When NbS₂Cl₂ in C2/m, no. 12 is calculated with vdW-DF3-opt2, the ρ_calc is 3.55 g/cc and the ΔE vs. competing phases is -39 meV/atom. Experimentally, it has a density of 3.45 g/cm³ (monoclinic, X-ray density). When Na₂AgFeF₆ in P2₁/c, no. 14 is calculated with r²SCAN, the ρ_calc is 4.07 g/cc, the ΔE vs. competing phases is 19 meV/atom and the energy of cohesion is 3.99 eV per atom. We ran r²SCAN on LiCaF3 in R3c and found that its ρ_calc is 3.02 g/cc and its energy of cohesion is 5.00 eV per atom. We ran PBEsol on AgSeS in Pmn2₁, no. 31 and found that its ρ_calc is 5.80 g/cc and its D(E_F) is 0.42 per eV per atom.